Computed values

compound	symmetry	theory	result
Ba2Sc2O5	C2/m	PBEsol	cell volume (Z = 2) 290.7 Å³
tetragonal KLi2F3	I4/mmm	PET-MAD-S 1.6 (machine-learned potential)	conventional cell volume (12 atoms) 136.6 Å³; volume per atom 11.38 Å³